At the the study of a defect (r2SCAN+rVV10, against HSE06's band edges) level, interstitial aluminum (Al$_\text{i}$) in ordered InAs$_{0.25}$P$_{0.75}$ (#215) shows an E$_{form}$ (mid-gap Fermi level, growth conditions favoring the defect) of 2.41 eV and an interstitial formation energy at mid-gap (elemental reference) of 1.65 eV.
At the DFT-PBEsol level, Sc3TiIr4 (P4/mmm) shows a D(E) averaged from about 0.2 eV below to about 0.2 eV above E$_{F}$ of 0.443 states/eV per atom, an arithmetic mean of the Voigt and Reuss shear moduli of 74.66 GPa, a Hill-averaged Young's modulus of 197.9 GPa, an elastic constant C$_{11}$ of 303.3 GPa, an elastic constant C$_{12}$ of 107.5 GPa and an elastic constant C$_{13}$ of 159.5 GPa.
At the r2SCAN+rVV10 shifted to the HSE06 gap level, CsMnS$_{3}$Sc (#63) shows a static refractive index n(0) of 2.28, a high-frequency relative permittivity of 5.22, an index of refraction at 589 nm of 2.44, a birefringence Δn at long wavelengths of 0.225, an optical birefringence at 589 nm of 0.335 and an Abbe number (ν$_{d}$) of 9.0.
At the r2SCAN+U level, MnAl2O4 (Imma) shows a maximum spin moment within an atomic sphere of 4.14 μB and an energy of the most stable non-altermagnetic spin configuration with respect to the most stable altermagnetic one of -4.9 meV per magnetic atom. As measured, MnAl2O4 (spinel, Fd-3m) has an ordered moment of 3.7 μB (for Mn, neutron diffraction).
According to DFT-r2SCAN, AgBi2RhO6 (R3) has a m$_{n}$* parallel to the (001) plane of 0.78 m_0 and an effective electron mass in the c direction of 0.88 m_0.
At the r2SCAN with HSE06 band edges level, a lithium atom occupying a beryllium lattice site (Li$_\text{Be}$) in As$_{4}$BeGe$_{2}$Zn (#121) (at the allowed chemical potentials that minimize its formation energy) shows an E$_{f}$(q = 0, E$_{F}$ = E$_{VBM}$) of 1.19 eV and an E$_{f}$(q = -1, E$_{F}$ = E$_{VBM}$) of 1.22 eV.
According to DFT-r2SCAN, lead titanium oxide (#167) has a m*$_{DOS}$ (electrons) of 6.3 m_0, a conduction-band effective DOS at 300 K of 3.9e+20 cm^-3, an energy offset of the second conduction band from the first of 0.00 eV, an effective mass (holes) of 0.53 m_0, a density of states effective mass of holes of 1.2 m_0 and an effective valence band density of states (300 K) of 3.3e+19 cm^-3.
At the r2SCAN+rVV10 level, Sr2In2Bi2As (C2/m) (remark: metallic, and in good metals electrons carry most of the heat) shows a ratio of bulk to shear moduli (K/G) of 2.07, a speed of sound (longitudinal) of 2.97 km/s, a transverse sound velocity of 1.61 km/s, an average sound speed v$_{avg}$ of 1.80 km/s, a θ$_{D}$ of 170 K and a κ$_{ph}$,min of 0.35 W/m-K.
At the DFT-r2SCAN level, Sr2Zn3In4Sn (P-4m2) shows a volume-normalized absorption cross section of a small nanosphere in water (400–700 nm) of 11 μm²/μm³ and a volume-normalized absorption cross section of a small nanosphere in water (700–1350 nm) of 5.0 μm²/μm³.
According to DFT-r2SCAN, Li$_{2}$S$_{3}$Zr (#12) has a ΔE$_{hull}$ of 0.0 meV per atom, an E$_{coh}$ per atom of 4.68 eV/atom and a crystallographic density D$_{x}$ of 3.09 g cm⁻³.
According to DFT-r2SCAN, a dilute Al solute in Cr3C (Pnma) (remark: it replaces Cr; with a chemical potential of 0.0 eV for the replaced atom) has a ΔH$_{sol}$ (elemental solute reference) of -0.05 eV.
At the DFT-PBEsol level, AsBiTi$_{2}$ (#166) shows an elastic Debye temperature θ$_{D}$ of 306.6 K.
According to DFT-r2SCAN, Ba$_{2}$IrN$_{2}$Rh (#47) has an average Bader charge of Ba of 1.35 e, an average Bader charge of Rh of -0.10 e, an average Bader charge of Ir of -0.10 e and an average Bader charge of N of -1.25 e.
At the DFT-r2SCAN level, Ca2MgS3 (Immm) shows a high-frequency relative permittivity of 4.74, an ε$_{ion}$ of 16.3, a refractive index (RI) of 2.18, an optical anisotropy Δn of 0.005, a normal-incidence reflectivity from ε$_{∞}$ of 0.137 and a high-frequency polarizability α$_{∞}$ of 16.9 Å³ per formula unit.
At the PET-MAD-S 1.6 (machine-learned potential) level, a neutral gold-on-silver antisite (Au$_\text{Ag}$) in AgAu$_{2}$CsSe$_{2}$ (#12) (pure-element reservoirs, 36-atom supercell) shows an E$_{form}$ of 0.10 eV.
At the DFT-HSE06 level, As$_{2}$AuCs$_{3}$K$_{2}$ (#166) shows a calculated minimum direct energy gap of 1.99 eV, a calculated fundamental gap including spin–orbit effects of 1.60 eV and a calculated minimum vertical band gap in the presence of SOC of 1.76 eV.
At the r2SCAN+rVV10 level, Ba2FeS3 (Pnma) (at 300 K) shows a phononic part of the thermal conductivity for heat flow along the crystallographic a axis of 2.4 W/m-K, a lattice thermal conductivity along the b axis of 3.2 W/m-K and a κ$_{ph}$ ∥ c of 2.3 W/m-K.
According to DFT-r2SCAN, Sc3ZrZn4 (P4/mmm) has a formation enthalpy of -0.38 eV/atom.
According to DFT-r2SCAN, InNSc$_{2}$ (#63) has a bare intraband plasma frequency ħω_p of 3.56 eV, a minimum Drude plasma frequency over polarization directions of 2.54 eV, an energy of the lowest plasmon mode of 12.92 eV, a solar energy absorption of an opaque layer of 52 %, a fraction of daylight transmitted by a 10-nm-thick film of 33 % and a hyperbolic spectral bandwidth Δ(ħω) of 0.00 eV.
According to HSE06 with spin–orbit coupling, conduction electrons in As$_{4}$HfNi$_{3}$PdTi$_{2}$ (#6) has a maximum power factor divided by relaxation time at 300 K of 3.6 ×10¹⁰ W/(m K² s), a maximum power factor divided by relaxation time at 600 K of 9.8 ×10¹⁰ W/(m K² s) and a maximum power factor divided by relaxation time at 900 K of 9.8 ×10¹⁰ W/(m K² s).
At the DFT-HSE06 level, Mg6SSe2Te3 (Pm) (-1.2% biaxial strain in the (100) plane) shows a calculated band gap of 2.75 eV.
At the DFT-PBEsol level, the (100) surface of Pu2Ni2In (P4/mbm) (3.5 Å film) (remark: not the ground state) shows a γ$_{surf}$ of 1.41 J m⁻².
According to DFT-r2SCAN, Cs$_{2}$GeHgS$_{4}$ (#5) (same cell size and shape as Cs$_{2}$HgSnS$_{4}$) (remark: without LO-TO splitting) has an ω$_{max}$(Γ) of 402 1/cm.
According to PET-OMat-S (machine-learned potential), Ge$_{2}$Pb$_{2}$TiV$_{3}$ (#156) has an arithmetic mean of the Voigt and Reuss shear moduli of 31.95 GPa, a Hill-averaged Young's modulus of 85.28 GPa, an elastic constant C$_{11}$ of 101.5 GPa, an elastic constant C$_{12}$ of 70.00 GPa, an elastic constant C$_{13}$ of 78.98 GPa and an elastic constant C$_{33}$ of 125.0 GPa.
At the HISS level, Hf$_{2}$Mo$_{2}$V (#166) shows a softest optical mode frequency at q = 0 (negative if unstable) of 117.4 1/cm.
According to PET-OMat-S (machine-learned potential), ZrTiNb4Mo6 (C2/m) has a formation enthalpy of -0.05 eV/atom.
According to DFT-r2SCAN, Ag$_{2}$La$_{3}$Ni$_{7}$ (#166) has a worst-axis resistivity scaling figure of merit ρ$_{0}$ × λ of 27.6 ×10⁻¹⁶ Ω m².
At the DFT-r2SCAN level, Ta$_{5}$W$_{4}$ (#139) shows an absorptive part ε$_{2}$ of the complex permittivity for 633 nm light of 21.
According to r2SCAN+U shifted to the HSE06 gap, Fe$_{3}$O$_{13}$P$_{3}$Sr (#11) has a direct absorption edge (α = 1 μm⁻¹) of 3.64 eV, a calculated E$_{onset}$ − E$_{g}$ of 0.33 eV, a direct absorption edge (α = 10 μm⁻¹) of 3.94 eV, a direct-transition absorption coefficient α(589 nm) of 0.00 per μm and a theoretical maximum power conversion efficiency of a 0.5 μm thick solar cell from direct absorption of 0.8 %.
According to DFT (LDA), AlBIn$_{4}$Ir$_{4}$ (#12) (remark: doubtful: it includes the strain energy of another functional's geometry) has a formation enthalpy of -0.32 eV/atom.
At the DFT-r2SCAN level, iron iodate (#173) (temperature: 600 K) shows a 100 × F$_{cubic}$/F$_{harmonic}$ at classical thermal displacements of 24, a percent 4-phonon contribution to τ⁻¹ of heat-carrying phonons of 17 and a coherences' conductivity κ$_{C}$ as a percentage of total lattice thermal conductivity of 48.
According to r2SCAN+rVV10, SrTe2 (I4/mcm) (at 300 K) has a phononic part of the thermal conductivity for heat flow along the crystallographic a axis of 2.1 W/m-K, a lattice thermal conductivity along the b axis of 2.1 W/m-K and a κ$_{ph}$ ∥ c of 1.8 W/m-K.